{"compound": "rhombohedral calcium stannate", "space_group": "R-3", "method": "r2SCAN meta-GGA", "conventional cell volume (hexagonal axes, Z = 6) [Å³]": 401.2}
{"compound": "Y23AgAl8O48", "space_group": "Pm", "method": "r2SCAN meta-GGA", "conventional cell volume [Å³]": 1044, "number of formula units Z": 1}
{"compound": "monoclinic InAlGa2P3As", "space_group": "Pm", "method": "HSE06 hybrid DFT", "conventional cell volume [Å³]": 178.5, "number of atoms in the cell": 8, "volume per atom [Å³]": 22.31}
{"compound": "trigonal AgCuBr2", "space_group": "P3m1", "method": "SevenNet-l3i5+D3(BJ) (machine-learned potential)", "conventional cell volume (4 atoms) [Å³]": 102.2}
{"compound": "monoclinic CaTlInBr4", "space_group": "Cm", "method": "r2SCAN+rVV10+SOC", "conventional cell volume [Å³]": 462.6, "number of formula units Z": 2, "volume per atom [Å³]": 33.04}
{"compound": "tetragonal YTiRu2", "space_group": "P4/mmm", "method": "PET-OMat-S (machine-learned potential)", "conventional cell volume [Å³]": 68.22, "number of formula units Z": 1, "volume per atom [Å³]": 17.06}
{"compound": "GdTaB4", "space_group": "Pbam", "method": "r2SCAN meta-GGA", "conventional cell volume (24 atoms) [Å³]": 265.9}
{"compound": "monoclinic ScSnO2", "space_group": "C2/m", "method": "optPBE-vdW", "conventional cell volume [Å³]": 123.2, "number of atoms in the cell": 8, "volume per atom [Å³]": 15.40}
{"compound": "monoclinic C2H4Sb4", "space_group": "Cc", "method": "HSE06+D3(BJ)", "conventional cell volume [Å³]": 736.1, "number of formula units Z": 4, "volume per atom [Å³]": 18.40}
{"compound": "trigonal GeSbTe", "space_group": "P-3m1", "method": "vdW-DF3-opt2", "conventional cell volume [Å³]": 173.9, "number of atoms in the cell": 6}
{"compound": "cubic Cu7Si", "space_group": "Fm-3m", "method": "r2SCAN+rVV10", "conventional cell volume (Z = 4) [Å³]": 364.2, "volume per atom [Å³]": 11.38}
{"compound": "TlSe-type InGaSe2", "space_group": "I4/mcm", "method": "r2SCAN+rVV10", "conventional cell volume [Å³]": 404.5, "number of formula units Z": 4}
{"compound": "hexagonal K2Ni12As7", "space_group": "P-6", "method": "r2SCAN meta-GGA", "conventional cell volume (21 atoms) [Å³]": 295.1, "volume per atom [Å³]": 14.05}
{"compound": "gamma-Zn3(PO4)2", "space_group": "P21/c", "method": "r2SCAN+rVV10", "conventional cell volume (Z = 2) [Å³]": 313.3}
{"compound": "monoclinic indium tantalate", "space_group": "C2/c", "method": "r2SCAN meta-GGA", "conventional cell volume (Z = 4) [Å³]": 281.8}
{"compound": "cubic ScRhCu4", "space_group": "F-43m", "method": "HISS", "conventional cell volume [Å³]": 323.4, "number of formula units Z": 4}